Calculated properties

crystal & symmetry & system & theory & remark & result \\
\hline
(001)-oriented PrMgGe surface & P4/nmm, tetragonal & - & DFT (r2SCAN) & - & surface energy 0.9 J/m2 \\
Sn5SSe5Te4 & P3m1, trigonal & -2% biaxial strain in the (0001) plane & rev-vdW-DF2 & - & density of states within about 0.4 eV of the Fermi level 0.403 states/eV per atom; energy relative to the unstrained cell 5.911 meV/atom; mean in-plane stress, positive in tension -1.649 GPa \\
Zr8C3Sb2N3 & P-3m1, trigonal & - & DFT (r2SCAN) & - & absorption of a small sphere in water (400 to 700 nm) 21 μm²/μm³; absorption of a small sphere in water (700 to 1350 nm) 4.5 μm²/μm³ \\
ScMg2Ni & I4/mmm, tetragonal & - & DFT (r2SCAN) & - & mean Bader charge (Sc) 1.34 e; mean Bader charge (Mg) 0.58 e; mean Bader charge (Ni) -2.49 e \\
Sr3Ag2In9 & Immm, orthorhombic & - & DFT (r2SCAN) & - & bulk modulus 46 GPa \\
H5As3O10 & P-1, triclinic & - & r2SCAN+rVV10 & - & layer thickness between outermost nuclei 5.82 Å; layer spacing in the crystal 5.42 Å; shortest contact between layers 1.64 Å \\
FeNi2Cu & P4/mmm, tetragonal & - & DFT (r2SCAN) & - & net magnetic moment 1.1 μB/atom \\
(101)-oriented SrV(PO4)2 surface & C2/m, monoclinic & terminated by 2 O over 2 O and P & r2SCAN+U & - & outer atoms move out from slab middle (O) -0.17 Å \\
GeH3F2NOS & P-1, triclinic & at 0.5 GPa & HSE06+D3 & doubtful & hole mass (harmonic mean over directions) 3.925 m_e \\
(110)-oriented Ca2PtAu surface & P21/m, monoclinic & 10.2 Å film & DFT-PBEsol & - & surface energy 1.1 J/m2 \\
LuBiO4 & P2/c & - & DFT (r2SCAN) & - & elastic constant (C11) 326 GPa; elastic constant (C12) 94.2 GPa; elastic constant (C13) 103 GPa; elastic constant (C22) 244 GPa; elastic constant (C23) 94.3 GPa; elastic constant (C33) 257 GPa \\
rocksalt BaO & - & hole carriers & HSE06 + spin-orbit coupling & - & Seebeck coefficient at 300 K (doping 1e+18 per cm³) 650 μV/K; Seebeck coefficient at 300 K (doping 1e+19 per cm³) 453 μV/K; Seebeck coefficient at 300 K (doping 1e+20 per cm³) 261 μV/K; Seebeck coefficient at 300 K (doping 1e+21 per cm³) 106 μV/K \\
C14H12InN5O8 & Aea2, orthorhombic & neutral missing In atom (v_In), In-rich & r2SCAN+rVV10 & - & unrelaxed formation energy 10.07 eV; change of net moment 1 μB \\
KRhGeO4 & Imma & - & DFT (r2SCAN) & - & electron density of states mass 3.3 m_e; effective density of conduction states at 300 K 1.5e+20 per cm³; distance to the next conduction band 0.46 eV; hole mass 4.9 m_e; hole density of states mass 19 m_e; effective density of valence states at 300 K 2e+21 per cm³ \\
MgBeSi2As4 & I-4, tetragonal & - & DFT (r2SCAN) & - & electron mass (in the ab plane) 0.32 m_e; electron mass (along c) 0.72 m_e \\
CaMnP2 & Pnma, orthorhombic & - & DFT (r2SCAN) & - & nearest neighbours (P–P) 2.35 Å; nearest neighbours (Mn–P) 2.40 Å; nearest neighbours (Ca–P) 2.88 Å \\
RhAl4 & I4/m & - & DFT (LDA) & doubtful: the average over energy may be far from the value at the Fermi level itself, and can even change the other way & density of states within about 0.4 eV of the Fermi level 0.385 states/eV per atom \\
Sr3Zr2O7 & I4/mmm, tetragonal & - & DFT (r2SCAN) & - & bulk over shear modulus 1.75; longitudinal sound speed 6.92 km/s; transverse sound speed 3.94 km/s; mean sound speed 4.38 km/s; Debye temperature 529 K; minimum lattice thermal conductivity 1.4 W/(m K) \\
La3CuSnSe7 & P63, hexagonal & - & r2SCAN and r2SCAN+rVV10 & signs depend on the cell's orientation & Pockels coefficient (r51) -1.19 pm/V; Pockels coefficient (r13) -0.43 pm/V; Pockels coefficient (r41) 0.14 pm/V; Pockels coefficient (r33) -0.07 pm/V \\
Ni2V2O7 & P21/c, monoclinic & - & r2SCAN+U & - & Curie Weiss temperature -0.92 K \\
PaSe2BrCl & P-1, triclinic & - & r2SCAN+rVV10 & - & quadrupole coupling size (Cl) 8.76 MHz; highest NQR line (Cl) 5.01 MHz \\
Pd3Au2Ga8 & Cmmm, orthorhombic & - & DFT (r2SCAN) & - & plasma frequency 5.62 eV; rms Fermi velocity 8.69 ×10⁵ m/s; resistivity times mean free path 14.2 ×10⁻¹⁶ Ω m²; lowest plasma frequency 5.04 eV; highest plasma frequency 6.06 eV; resistivity times mean free path along best axis 12.3 ×10⁻¹⁶ Ω m² \\
MgZn7Se8 & F-43m & Hf on Mg's site & r2SCAN with HSE06 band edges & further charges may be stable & transition level above valence band (+2/+1) 1.72 eV; transition level below conduction band (+2/+1) 0.77 eV \\
GdYThO2NH3 & Imm2, orthorhombic & temperature: 300 & Boltzmann equation in PET-OMat, on a structure that the potential relaxed and DFT didn't & - & mean lattice thermal conductivity at 300 K by the Boltzmann equation in a learned potential 13.70 W/(m K); lattice thermal conductivity in its best direction at 300 K by the Boltzmann equation in a learned potential 16.82 W/(m K); lattice thermal conductivity in its worst direction at 300 K by the Boltzmann equation in a learned potential 9.96 W/(m K); ratio of the best direction's lattice thermal conductivity to the worst's at 300 K by the Boltzmann equation in a learned potential 1.69; mean lattice thermal conductivity with one isotope of each element at 300 K by the Boltzmann equation in a learned potential 13.80 W/(m K); mean width of the phonons, as a share of their frequency, at 300 K by the Boltzmann equation in a learned potential 1.62 % \\
C6H12BO4N2Br & P1 & - & r2SCAN+rVV10 & - & electron mass (at 4° from the normal to the ab plane) 3.0 m_e; electron mass (at 17° from the normal to the ac plane) 4.2 m_e; electron mass (at 4° from a) 11 m_e \\
K2Br3F6 & C2/c & - & DFT (r2SCAN) & - & plasma frequency 2.13 eV; rms Fermi velocity 4.75 ×10⁵ m/s; resistivity times mean free path 51.6 ×10⁻¹⁶ Ω m²; lowest plasma frequency 0.02 eV; highest plasma frequency 3.68 eV; resistivity times mean free path along best axis 17.2 ×10⁻¹⁶ Ω m² \\
Hg2NiTeO6 & R-3, rhombohedral & - & r2SCAN+U & - & net magnetic moment 0.0 μB/atom \\
PtNi2 & - & (010)-oriented slab, about 11 Å thick, with Fe for the outermost Ni & PBEsol+DMFT & - & theoretical band gap 0.0 eV \\
AgInSiSe4 & I-4 & - & r2SCAN+rVV10 & - & bulk modulus 38 GPa \\
CI3F3Ge & C2/m, monoclinic & - & HSEsol & - & theoretical band gap 2.6 eV \\
Rb2AgGdCl6 & Fm-3m, cubic & - & r2SCAN+rVV10 & - & magnetisation 0.27 T \\
NiPd2Pt2 & I4/mmm, tetragonal & - & DFT (r2SCAN) & - & net magnetic moment 0.5 μB/atom \\